La2O2(SeO3) in Pc by DFT-r2SCAN -> stiffness coefficient c44 29.1 GPa, stiffness coefficient c55 36.7 GPa, stiffness coefficient c66 24.1 GPa, stiffness coefficient c15 -9.6 GPa, stiffness coefficient c25 -6.5 GPa, stiffness coefficient c35 -10.1 GPa
Ca2 Ge1 Zn2 in C2/m by DFT-r2SCAN -> stiffness coefficient c46 3.7 GPa